Calculated properties

rVV10 predicts that N2S3O (Cc) has a lowest ω_opt(Γ) (< 0 if imaginary) of 62.17 cm-1.

HSE06 hybrid DFT predicts that H in an interstitial position (Hᵢ) in xenotime TbPO₄ (remark: 4f levels left out) has a (-1/+1) CTL above the VBM of 4.83 eV and a (-1/+1) CTL below the CBM of 3.05 eV.

r2SCAN with HSE06 band edges gives a Be substitutional on B (Be(B)) in LuBi(BO₃)₂ (R3̄) (optimal growth conditions for forming the defect) a formation energy at the VBM for charge state -1 of 2.69 eV.

HSE06 hybrid DFT predicts that Pb3WO6 (R3) has an ε(0) of 38.

r2SCAN+rVV10 predicts that Ba₂GeSe (Cmcm) has a formation energy from the elements of -1.5 eV atom⁻¹.

r2SCAN+rVV10 predicts that LaYSbAs (R3m) has a V/N of 29 Å³/atom.

r2SCAN meta-GGA predicts that LaNi6As4 (P-6m2) has a CIELAB lightness L* of 73, an a* (CIELAB colour) of 0.00, a b* value of 5 and a chroma (C*_ab) of 5.

r2SCAN+rVV10 shifted to the HSE06 gap gives NbSeI₃ (C2/c) a static refractive index n(0) of 2.76, a high-frequency dielectric constant of 7.62, a refractive index at 589 nm of 3.47, a birefringence Δn at long wavelengths of 0.406, a 589 nm birefringence of 1.013 and a direct absorption onset at α = 1 μm⁻¹ of 1.64 eV.

r2SCAN+rVV10 gives P4/nmm TaMoN(001) on P2/c ScNbO4(010), fit 2 a shortest interatomic distance across the interface of 2.08 Å and an interfacial dipole of -0.651 eV.

r2SCAN meta-GGA predicts that TaNbCo6 (Fm-3m) has a formation energy from the elements of 0.0 eV atom⁻¹.

r2SCAN+rVV10 with HSE06 band edges gives a F monovacancy (V(F)) in SnF₄ (I4/mmm) (site multiplicity 4, Wyckoff letter e, coordinates 0 0 0.25) a (0/+1) CTL above the VBM of 4.39 eV, a (0/+1) CTL below the CBM of 1.28 eV, a (-1/0) CTL above the VBM of 4.59 eV and a (-1/0) CTL below the CBM of 1.08 eV.

r2SCAN meta-GGA predicts that ScGaAl₂N₄ (C2/m) has a lattice parameter a of 9.914 Å, a b-axis length of 2.984 Å, a length of lattice vector c of 5.141 Å, a crystal density of 4.980 g/cm³, a mean NN distance of 2.046 Å and a conventional unit-cell parameter β of 99.84 deg.

r2SCAN+rVV10 predicts that Cs₂SnI₅Cl (I4mm) has an electron effective mass in the ab plane of 0.25 m0 and an effective electron mass in the c direction of 0.29 m0.

r2SCAN+U gives FeTi(PO₄)₂ (P1) an oxygen 2p occupation number per atom of 5.0 and an occupied O 2p band centre relative to the VBM of -5.61 eV.

r2SCAN+rVV10 gives LaHf₄Se₈ (R3̄m) a density of states at the Fermi level with spin-orbit coupling of 0.31 per eV per atom.

r2SCAN0 gives RbBa23Sr8O32 (P4/mmm) a formation energy from the elements of -2.7 eV atom⁻¹.